Calculated properties

BaPtWO6 (P312) by DFT-PBEsol → single-crystal elastic constant C13 65.71 GPa, single-crystal elastic constant C33 102.4 GPa, single-crystal elastic constant C44 33.22 GPa, ν_H 0.345, isotropic aggregate V_P 4.366 km s⁻¹, aggregate shear-wave velocity V_S 2.121 km s⁻¹
trimanganese silicide (Pm-3n), AFM, alternating (111) planes by DFT (r2SCAN) → magnetic moment per atom 0.00 μ_B/atom
Na2Cu2TiSe4 (C2/m) by DFT (r2SCAN) → closest Cu–Se contact distance 2.39 angstrom, closest Ti–Se contact distance 2.62 angstrom, closest Na–Se contact distance 2.98 angstrom
HgP2 (P63/mmc), free holes by HSE06 with spin–orbit coupling → thermoelectric power (TEP) at 300 K with doping of 1e+18 per cubic centimetre 326 uV/K, thermoelectric power (TEP) at 300 K with doping of 1e+19 per cubic centimetre 151 uV/K, thermoelectric power (TEP) at 300 K with doping of 1e+20 per cubic centimetre 52 uV/K, thermoelectric power (TEP) at 300 K with doping of 1e+21 per cubic centimetre 61 uV/K
Sn3O2F2 (Cmc21) by DFT (r2SCAN) → magnetic moment per atom 0.00 μ_B/atom
SrBi2Al2O7 (R32) by hybrid DFT (HSE06) → electronic contribution to the dielectric constant 3.30, index of refraction 1.82, optical birefringence 0.138, sub-bandgap reflectance 0.084, electronic polarizability α_e 20.6 Å³ per formula unit
C10H22I2N10NiS2 (P-1) by r2SCAN+rVV10 → valence band edge splitting ΔE_v between spin channels 0.25 eV, absolute difference between majority- and minority-spin CBM energies 0.56 eV
Ba3V2O3S4 (P63) by r2SCAN and PBEsol+U (remark: signs depend on the cell's orientation) → piezoelectric matrix element e14 (stress-charge form) 0.14 C/m2, piezoelectric matrix element e15 (stress-charge form) -0.10 C/m2, piezoelectric matrix element e31 (stress-charge form) -0.22 C/m2, piezoelectric matrix element e33 (stress-charge form) 0.37 C/m2
Sr3Pt2P3 (Cmcm) by DFT (r2SCAN) → reflection dip wavelength λ_dip 640 nm, dip reflectivity R_dip 33 %
SrCa2P2 (P-3m1) by r2SCAN+rVV10 → B/G ratio 1.75, longitudinal sound velocity v_L 5.42 km s⁻¹, S-wave velocity V_S 3.08 km s⁻¹, mean sound speed 3.43 km s⁻¹, T_D 335 K, minimum lattice thermal conductivity κ_min 0.69 W m⁻¹ K⁻¹
Bi2Ge3Te6 (R3m) by HSE06 with spin–orbit coupling → intrinsic charge-carrier density (n_i, 300 K) 2.9e+19 cm⁻³, intrinsic charge-carrier density (n_i, 600 K) 8.7e+19 cm⁻³, intrinsic charge-carrier density (n_i, 900 K) 1.7e+20 cm⁻³
PbSn3O8 (C222) by G0W0 with spin-orbit coupling → computed band gap 2.80 eV